Calculated properties

r²SCAN predicts that Mg2 P2 Sr1 (space group P$\bar{3}$m1) (at 300 K) has a median phonon mean free path for heat conduction of 51 nm, a median v$_{g}$ (heat carriers) of 3.4 km s⁻¹ and a median lifetime of heat-carrying phonons of 14 ps.